DFT results

Q: What does DD-RSH-CAM give for N vacancy in AlN (Fm-3m)?
A: The transition level above valence band (+3/+2) is 1.15 eV, the transition level below conduction band (+3/+2) is 5.63 eV, the transition level above valence band (+2/+1) is 1.63 eV, the transition level below conduction band (+2/+1) is 5.14 eV, the transition level above valence band (+1/0) is 5.21 eV and the transition level below conduction band (+1/0) is 1.56 eV.

Task: estimate the HSE06 result for N on S's site in Ag3NbSe2S2 (Cmm2).
Answer: transition level above valence band (0/-1) 0.55 eV and transition level below conduction band (0/-1) 1.73 eV